DFT results

Within r2SCAN+rVV10, P63/mmc La(0001) deposited on F-43m AlAs(110) (remark: this method failed a lab check: work of separation) is found to have an interfacial work of separation of 1.92 J/m².
Within r2SCAN+rVV10, Fm-3m SrCl2(110) deposited on Fddd SrN6(011) is found to have an interfacial work of separation of 0.37 J/m², a smallest cross-interface atomic separation of 2.59 angstrom and an interface dipole potential of -0.82 eV.
Within r2SCAN+rVV10, I4/mmm TiAl3(101) on Cmcm CaPtO3(010) (remark: this method failed a lab check: work of separation) is found to have an interfacial work of separation of 5.92 J/m².
R-3m SrSn2As2(0001) deposited on R3m ZrCl2(0001) was studied in r2SCAN+rVV10 (remark: this method failed a lab check: work of separation), where its interfacial work of separation equals 0.21 J/m².